First-principles data

[HSE06] ordered AlSb₀.₇₅P₀.₂₅ (P4̄3m, cubic) (remark: doubtful: it includes the strain energy of another functional's geometry): enthalpy of mixing ΔH_mix from the F4̄3m end members AlP and AlSb = 50.73 meV/atom